Calculated properties

| formula | space group | system | functional | result |
|---|---|---|---|---|
| rhombohedral Sc4Bi3Se | #166 | (01-18) slab | r²SCAN | surface energy γ 0.49 J m⁻² |
| KAg2Sb | Fm-3m | - | PBEsol | elastic modulus C44 13.40 GPa; νH 0.393; speed of sound (longitudinal, polycrystalline) 3.043 km s⁻¹; polycrystalline shear wave velocity 1.280 km s⁻¹; ΘD (elastic) 152.7 K |